Sn$_{3}$SSe$_{2}$ (C2/c, #15) by PET-OMAD-S (machine-learned potential) → ΔH$_{f}$ -0.4 eV per atom
V$_{7}$Mn$_{8}$Si (R3m, #160) by PBEsol+DMFT at 600 K with a fixed double counting → relative DMFT spectral weight of the magnetic ions at the poorer gap edge (taken as 0 for no gap or a gap set by a wide band) 0.00 %, mean long-time local moment on manganese in dynamical mean-field theory 0.80 Bohr magnetons
zinc-blende GaP by r2SCAN meta-GGA → peak electromechanical coupling k² of the shear thickness mode 0.3 %, largest thin-film piezoelectric coefficient e$_{31}$,f 0.14 C/m², maximum piezoelectric energy-harvesting figure of merit (FOM) 0.2 GPa
Ba$_{2}$Zn$_{2}$AsPO (Cm, #8) by r²SCAN shifted to the HSE06 gap → computed excess of the optical onset over the energy gap 0.49 eV, lowest photon energy with direct absorption coefficient α$_{dir}$ ≥ 10 μm⁻¹ 2.72 eV, optical absorption coefficient for vertical transitions at a wavelength of 589 nm 1.7 per μm, ideal solar conversion efficiency of a 0.5 micron thick PV cell without phonon-assisted absorption 18.7 %
NaSiON (Pca2$_{1}$, #29) by r2SCAN meta-GGA → computed direct gap E$_{g}$^dir 4.74 eV
YTlGeBr$_{6}$(11$\bar{2}$0) surface (P312, #149), slab thickness = 10.8 Å by DFT (PBEsol) → surface IP 6.4 eV
Y8ZnIn3 (P63mc) by r2SCAN meta-GGA → magnetisation μ$_{0M}$ 0.083 T, spin polarization at E$_{F}$ 40 %
MgAlCrO4 (Imma) by r²SCAN+U → phonon mean free path at 50% cumulative lattice thermal conductivity at 600 K (BTE, r2SCAN+U) 48.1 nm, 4-phonon to total scattering rate ratio τ$_{4ph}$⁻¹/τ$_{tot}$⁻¹ for heat-carrying modes (phonon BTE, r2SCAN+U, 600 K) 5.1 %
MnNi$_{2}$ (Cm, #8) by PBEsol+DMFT → maximum PM-phase persistent d-shell moment 3.435 Bohr magnetons, largest instantaneous d-electron local moment 3.616 Bohr magnetons
VSiTe (P4/nmm, #129) by r²SCAN+rVV10 → electron occupation of the 3d subshell per vanadium atom 4.1, centre of gravity of the occupied V 3d states with respect to the Fermi energy -1.85 eV, electron occupation of the 3p subshell per silicon atom 2.9, electron occupation of the 5s subshell per tellurium atom 1.8, centre of gravity of the occupied Te 5s states with respect to the Fermi energy -11.50 eV, electron occupation of the 5p subshell per tellurium atom 4.3
Na$_{2}$LiHgBr$_{5}$ (Cmc2$_{1}$, #36) by r²SCAN+rVV10 → average partial charge on sodium by Bader partitioning 0.89 e, average partial charge on lithium by Bader partitioning 0.89 e, average partial charge on mercury by Bader partitioning 0.76 e, average partial charge on bromine by Bader partitioning -0.69 e
MnPt$_{12}$Cu$_{3}$ (P4/mmm, #123) by r2SCAN meta-GGA → plasma frequency ω$_{p}$ 5.51 eV, Fermi velocity v$_{F}$ (rms) 4.58 ×10⁵ m/s, bulk resistivity × electron mean free path 8.38 ×10⁻¹⁶ Ω m², lowest plasma frequency ω$_{p}$ 5.33 eV, max. plasma freq. 5.59 eV, product of resistivity and electron mean free path along the most favourable axis 8.00 ×10⁻¹⁶ Ω m²
Bi$_{3}$InSn$_{2}$Se$_{8}$ (C2/m, #12), Sn vacancy by HSE06 hybrid DFT (remark: further charges may be stable) → (2+/2-) transition level above the valence band 0.32 eV, (2+/2-) transition level below the conduction band 0.33 eV
Sr2LaAgTe4 (P2/m) by r²SCAN+rVV10 → C44 25.7 GPa, C55 25.5 GPa, C66 14.9 GPa, C15 -7.3 GPa, C25 6.2 GPa, C35 -1.0 GPa
ScPdAg$_{2}$ (Pmmn, #59) by r2SCAN meta-GGA → unscreened Drude plasma frequency ħω_p 4.68 eV, minimum Drude plasma frequency over polarization directions 3.84 eV, lowest plasmon energy 9.64 eV, solar absorptivity of the opaque material 45 %, T$_{lum}$ (film thickness 10 nm) 30 %, spectral width of the indefinite-permittivity range 0.00 eV
CaLa$_{2}$PtO$_{6}$ (P2$_{1}$/c, #14) by r2SCAN meta-GGA (remark: without LO-TO splitting) → highest optical phonon frequency at Γ 644 1/cm